rhodium tin sulfide (RhSnS) (P2_1/c, no. 14), point defect O_S, Δμ at the growth limit of lowest defect ΔHf / r2SCAN with HSE06 band edges / formation energy with Fermi level at valence band top (charge 0) 2.06 eV / formation energy with Fermi level at valence band top (charge -2) 3.28 eV
La-Rh-Pd-Sn compound La2RhPd3Sn4 (P-4m2, no. 115) / DFT-r2SCAN / unscreened plasma energy of free electrons 4.13 eV / least unscreened plasma energy over polarisations 2.95 eV / lowest plasmon 12.39 eV / plasmonic quality −ε1/ε2 at 633 nm 0.34 / sunlight absorbed by an opaque piece 42 % / daylight through a 10 nm film 39 %
C12H10CdCl2N2O6 (P21/c) / r2SCAN+rVV10 / mean electron mass 5.70 electron masses
TlV2O6 (C2/m) / DFT-r2SCAN / states at the Fermi level per eV per atom of its element (Tl 6s) 1.30 / states at the Fermi level per eV per atom of its element (Tl 6p) 0.018 / states at the Fermi level per eV per atom of its element (V 3d) 0.56 / states at the Fermi level per eV per atom of its element (O 2p) 0.13